{"formula": "ordered Hf0.5Zr0.5O2", "sg": "Pc", "case": "vacancy–Si complex (V(Hf)–Si(Hf)), alloy in an ordered configuration", "xc": "r2SCAN", "remark": "Si_Hf–v_Hf(-4) may not be converged", "metastable (3−/4−) CTL above the VBM [eV]": 0.83}